Task: estimate the r2SCAN result for Mg3 S5 Se1 Zn3 in P3m1, no. 156.
Answer: cell volume (12 atoms) 259.8 Å³

Task: estimate the AM05+SOC result for Ge4 Pb7 Sn1 in P3m1, no. 156.
Answer: cell volume 330.1 Å³, number of formula units Z 1 and volume per atom 27.51 Å³

Task: estimate the HSE06 result for CuZrP2 in P4/nmm.
Answer: cell volume (8 atoms) 119.9 Å³ and volume per atom 14.99 Å³

Q: What does r²SCAN+rVV10 give for Mg1 Mo1 Sb2 in Pmma, no. 51?
A: The cell volume (Z = 2) is 186.6 Å³.

Task: estimate the r2SCAN result for Co1 Ir1 Rh1 Ti1 in Pmmm, no. 47.
Answer: cell volume 53.80 Å³, number of formula units Z 1 and volume per atom 13.45 Å³

Task: estimate the PET-MAD-S 1.6+D3(BJ) (machine-learned potential) result for C₆H₃I₃ in P2₁2₁2₁, no. 19.
Answer: cell volume 886.0 Å³ and number of formula units Z 4

Task: estimate the r2SCAN result for Ag10 Ge3 S11 in P1̄, no. 2.
Answer: cell volume 1009 Å³ and number of atoms in the cell 48

Task: estimate the PET-OMat-S (machine-learned potential) result for Cd5 S7 Se1 Zn3 in P3m1, no. 156.
Answer: cell volume 389.0 Å³ and number of formula units Z 1

Task: estimate the vdW-DF result for Cd1 N2 Si1 in I4̄2d, no. 122.
Answer: cell volume 200.4 Å³ and number of atoms in the cell 16

Task: estimate the r²SCAN+rVV10 result for Ge2 Se1 Te1 in R3m, no. 160.
Answer: cell volume (hexagonal axes) 300.2 Å³ and number of formula units Z 3

Task: estimate the GFN1-xTB (tight binding) result for ordered InP₀.₈Sb₀.₂ in I4̄, no. 82.
Answer: cell volume (20 atoms) 555.5 Å³ and volume per atom 27.77 Å³

Task: estimate the optB88-vdW result for Ca1 Cl2 in Fm3̄m, no. 225.
Answer: cell volume (Z = 4) 300.3 Å³